Tl5AgI6 (C2/m, no. 12)
functional: r²SCAN+rVV10
NN Ag–I separation: 3.03 Å
NN Tl–I separation: 3.41 Å

Sc8As4Se3 (C2/m, no. 12)
functional: DFT (r2SCAN)
NN Sc–As separation: 2.65 Å
NN Sc–Se separation: 2.71 Å

Ti5As3N (P6_3/mcm, no. 193)
functional: DFT (r2SCAN)
NN Ti–N separation: 2.14 Å
NN Ti–As separation: 2.59 Å

Zr3Al (Pmmn, no. 59)
functional: DFT (r2SCAN)
shortest Zr–Zr bond length: 3.01 Å
NN Zr–Al separation: 3.03 Å